Computed values

When RuCo2Cu4Au2 [Immm] is calculated with DFT-PBEsol, the unit cell volume is 230.6 Å³ and the number of formula units Z is 2.